Computed values

Br4CoTl (P-1, triclinic) by r²SCAN+U+rVV10 → electric field gradient V_zz at Tl -16.2 ×10²¹ V/m², (V_xx − V_yy)/V_zz at the Tl site 0.37, electric field gradient V_zz at Co -3.06 ×10²¹ V/m², (V_xx − V_yy)/V_zz at the Co site 0.35, magnitude of C_Q(Co) 31.1 MHz, highest nuclear quadrupole resonance frequency of cobalt 6.58 MHz
Al2Au8V (Cm, monoclinic) by DFT-r2SCAN → electric field gradient V_zz at V -2.47 ×10²¹ V/m², magnitude of C_Q(V) 3.10 MHz, highest nuclear quadrupole resonance frequency of vanadium 0.661 MHz, electric field gradient V_zz at Al -1.61 ×10²¹ V/m², (V_xx − V_yy)/V_zz at the Al site 0.45
Au3In2 (P-3m1, trigonal) by DFT-r2SCAN → pressure coefficient dω/dp of the highest optical phonon 5.3 cm-1/GPa, −∂ln ν/∂ln V for the topmost phonon mode 3.20, minimum mode Grüneisen parameter for frequencies at or above 50 cm-1 1.6, B 91 GPa
Au2IrY5 (Pbam, orthorhombic) by DFT-r2SCAN → electronic DOS at the Fermi energy 0.80 per eV per atom